## triclinic O$_{13}$Sc$_{2}$Zr$_{5}$ in P1, no. 1
DFT-PBE results
unit cell volume: 233.0 Å³
number of atoms in the cell: 20

## Pb3SnS2Se2 in Pmmm
DFT-r2SCAN results
unit cell volume (8 atoms): 220.9 Å³
volume per atom: 27.61 Å³

## hexagonal Cu$_{3}$V in P6$_{3}$/mmc, no. 194
PET-OMat-S (machine-learned potential) results
remark: not the ground state
unit cell volume: 99.96 Å³
number of formula units Z: 2

## FeGa2F9 in P-3m1
PET-OMat-S (machine-learned potential) results
unit cell volume: 171.6 Å³
number of formula units Z: 1
volume per atom: 14.30 Å³

## tetragonal AsGa in P4$_{2}$/mnm, no. 136
DFT-r2SCAN results
unit cell volume (Z = 4): 192.1 Å³

## tetragonal Co$_{4}$Ta$_{5}$W in P4/mmm, no. 123
DFT-r2SCAN results
unit cell volume: 145.7 Å³
number of atoms in the cell: 10
volume per atom: 14.56 Å³

## Zr7Mo in P4/mmm
DFT-r2SCAN results
unit cell volume: 174.6 Å³
number of atoms in the cell: 8
volume per atom: 21.83 Å³

## IrPt in P4/mmm
PET-OMAD-S (machine-learned potential) results
unit cell volume: 29.06 Å³
number of atoms in the cell: 2

## YVSi2 in Pmc21
SevenNet-l3i5 (machine-learned potential) results
unit cell volume (Z = 2): 143.3 Å³

## orthorhombic CdSSeZn in Pmm2, no. 25
PBEsol+D3(BJ) results
unit cell volume (4 atoms): 90.78 Å³

## delta-NW
DFT-r2SCAN results
unit cell volume (2 atoms): 20.50 Å³
volume per atom: 10.25 Å³

## orthorhombic Sb$_{3}$Sc$_{3}$TeY in Amm2, no. 38
DFT-r2SCAN results
unit cell volume: 426.1 Å³
number of formula units Z: 2
volume per atom: 26.63 Å³

## tetragonal FePd$_{3}$ in I4/mmm, no. 139
DFT-HSE06 results
unit cell volume (8 atoms): 116.2 Å³

## rhombohedral AsKSeTe in R3m, no. 160
DFT (LDA) results
unit cell volume (hexagonal axes, Z = 3): 335.6 Å³
volume per atom: 27.96 Å³

## tetragonal AlIn$_{3}$ in I4/mmm, no. 139
DFT-PBEsol results
unit cell volume: 188.2 Å³
number of formula units Z: 2

## cubic TaTi in Pm$\bar{3}$m, no. 221
EAM (force field) results
unit cell volume: 35.69 Å³
number of atoms in the cell: 2

## Cr3Co in Pm-3n
DFT-r2SCAN results
unit cell volume (8 atoms): 88.68 Å³

## monoclinic BC$_{2}$U$_{3}$ in C2/m, no. 12
DFT-r2SCAN results
unit cell volume (Z = 2): 167.9 Å³

## tetragonal ordered PbCl$_{0.4}$Br$_{1.6}$ in P4/n, no. 85
DFT-PBE results
unit cell volume (30 atoms): 961.7 Å³

## MnMoBr6 in R3
r²SCAN+U+rVV10 results
unit cell volume (hexagonal axes, 24 atoms): 668.9 Å³
volume per atom: 27.87 Å³

## monoclinic C$_{3}$Ga$_{3}$Mo$_{4}$V$_{2}$ in C2/c, no. 15
DFT-r2SCAN results
unit cell volume: 611.0 Å³
number of formula units Z: 4
volume per atom: 12.73 Å³

## triclinic Ba$_{2}$Ca$_{3}$Sr$_{2}$ in P$\bar{1}$, no. 2
PET-OMAD-S (machine-learned potential) results
unit cell volume: 334.0 Å³
number of formula units Z: 1
volume per atom: 47.71 Å³

## bcc Li
DFT-PBE results
unit cell volume (2 atoms): 40.34 Å³
volume per atom: 20.17 Å³

## tetragonal CuPt in P4mm, no. 99
r²SCAN+SOC results
unit cell volume (6 atoms): 80.47 Å³
volume per atom: 13.41 Å³

## theta-Al2O3 in C2/m
DFT-PBE results
unit cell volume (20 atoms): 193.1 Å³

## monoclinic BrCl$_{2}$HfI in Pc, no. 7
HSE06+D3 results
unit cell volume (Z = 2): 347.1 Å³
volume per atom: 34.71 Å³

## tetragonal Au$_{12}$Pd$_{3}$V in P4/mmm, no. 123
DFT-r2SCAN results
unit cell volume: 269.9 Å³
number of formula units Z: 1

## cubic CoNiTi$_{2}$ in Fm$\bar{3}$m, no. 225
DFT-r2SCAN results
unit cell volume: 214.6 Å³
number of formula units Z: 4

## CsFeSb in P4/nmm
DFT (LDA) results
remark: doubtful: it relaxed to a cell whose proportions differ from the given one's by over 8%
unit cell volume: 191.2 Å³
number of atoms in the cell: 6

## trigonal Ga$_{2}$H$_{2}$Sr in P$\bar{3}$m1, no. 164
PET-OMAD-S (machine-learned potential) results
unit cell volume (Z = 1): 74.98 Å³

## trigonal CaSb$_{2}$Zn$_{2}$ in P$\bar{3}$m1, no. 164
DFT-PBE results
unit cell volume: 130.8 Å³
number of formula units Z: 1

## tetragonal Ca$_{2}$N$_{2}$Zn in I4/mmm, no. 139
DFT-PBE results
unit cell volume (Z = 2): 163.2 Å³